HSE06 gives ordered Mg0.25Hg0.5Zn0.25Te (P3m1) a volume of the conventional unit cell of 267.1 Å³ and a number of atoms in the cell of 8.
r2SCAN predicts that intermetallic ZrIrZn5 (P4/mmm) has a volume of the conventional unit cell of 116.5 Å³ and a number of formula units Z of 1.
PBE gives inverse perovskite InNSc3 a cell volume V of 89.35 Å³ and a number of atoms in the cell of 5.
PBEsol gives Mg4ZnCdSe6 (magnesium zinc cadmium selenide) (P1) a unit-cell volume (Z = 1) of 309.6 Å³.
LDA predicts that BPbSc3 (Pm-3m) has a conventional cell volume of 95.47 Å³, a number of formula units Z of 1 and a volume per atom of 19.09 Å³.
r2SCAN+rVV10 gives NaMg2AlTe4 (P-42m) a conventional cell volume (8 atoms) of 267.1 Å³ and a volume per atom of 33.39 Å³.
r2SCAN gives hexagonal perovskite BaS3V a volume of the unit cell (10 atoms) of 224.1 Å³.
r2SCAN predicts that Na5Pr4Ge4O16F (I-4) has a unit cell volume of 840.0 Å³ and a number of formula units Z of 2.